formula; symmetry; system; expt.; functional; remark; result
LiGaW2O8; P2/c; -; -; r²SCAN; -; "optical dielectric constant 4.40; ε_ionic 12.5; RI 2.10; optical birefringence 0.256; reflectivity below the band gap 0.125; electronic polarizability 16.3 Å³ per formula unit"
PuTe; Fm-3m; -; -; r²SCAN+rVV10; -; maximum sphere-projected spin moment 5.29 μB
I4/mcm Mo2B(001) on P4/nmm WO3(001); -; -; -; r²SCAN+rVV10 with HSE06 band edges; this method failed a lab check: a barrier's change between two metals on one substrate; "electron injection barrier -0.84 eV; hole injection barrier 2.50 eV"
Cd₆S₅Te; R3; P = 6 GPa; -; PBEsol; -; volume 24.0 Å^3/atom
TlCoCrF₆; Cm; -; -; r²SCAN+U; -; "calculated direct band gap 2.77 eV; calculated energy gap including spin-orbit interaction 2.74 eV"
MgScAlS4; Imma; -; -; r²SCAN; -; ΔHf -1.70 eV atom⁻¹
Rb2MoO4; Pnma; -; -; r²SCAN; -; "⟨q_Bader⟩(Rb) 0.88 e; ⟨q_Bader⟩(Mo) 2.64 e; ⟨q_Bader⟩(O) -1.10 e"
BaCeI2Br2; C2/c; -; -; r²SCAN+U; -; maximum sphere-projected spin moment 1.36 μB
Mg₂Ag₂In; C2/c; -; -; r²SCAN; -; "free-carrier plasma energy without interband screening 6.39 eV; minimum unscreened ħω_p over polarizations 5.90 eV; position of the lowest plasmon resonance 10.85 eV; plasmonic quality factor −ε1/ε2 at 633 nm 0.45; absorptance averaged over the solar spectrum in the opaque limit 27 %; luminous transmittance of a 10 nm thick film 14 %"
Sc₄Pd₂In₅; P2/m; -; -; r²SCAN; -; "stiffness coefficient c44 45.3 GPa; stiffness coefficient c55 30.0 GPa; stiffness coefficient c66 52.3 GPa; stiffness coefficient c15 -15.1 GPa; stiffness coefficient c25 0.0 GPa; stiffness coefficient c35 2.2 GPa"
SrCaMgAsSb; Cmc21; (100) surface, 6.7 Å film; -; PBEsol; -; E_surf 0.89 J m-2
PbF₄; I4/mmm; -; cohesive energy = 3.02 eV per atom (heats of formation), density = 6.7 g/cm³ (293 K), formation enthalpy = -941.82 kJ/mol (tetragonal, 298 K); r²SCAN+rVV10; -; "distance to the convex hull 33 meV atom⁻¹; cohesive energy Ec 3.40 eV atom⁻¹; density ρ 6.66 g/cc; E_form (SOC) -2.015 eV atom⁻¹"
Cs₂(SH)Cl; P4/nmm; -; -; r²SCAN+rVV10; -; "DOS effective mass md* of the conduction band 0.59 m_e; NC (300 K) 1.1e+19 per cm³; energy of the next conduction band above the lowest one 0.27 eV; hole effective mass mh* 6.7 m_e; hole DOS mass mdh 9.0 m_e; 300 K effective density of valence-band states NV 6.8e+20 per cm³"
BaI2; P-62m; holes; -; HSE06 with spin–orbit coupling; -; "(S²σ/τ)_max at T = 300 K 10 ×10¹⁰ W/(m K² s); (S²σ/τ)_max at T = 600 K 18 ×10¹⁰ W/(m K² s); (S²σ/τ)_max at T = 900 K 22 ×10¹⁰ W/(m K² s)"
NdOCl; P4/nmm; Zr dopant on a Nd site (Zr(Nd)); -; r²SCAN with HSE06 band edges; 4f levels left out; "(+/0) defect level above the top of the valence band 4.59 eV; donor ionization energy (+/0) 1.48 eV"
ordered Hf₃In₀.₂₅Al₀.₇₅; P4/mmm; -; -; r²SCAN; -; density of electronic states at εF 0.76 per eV per atom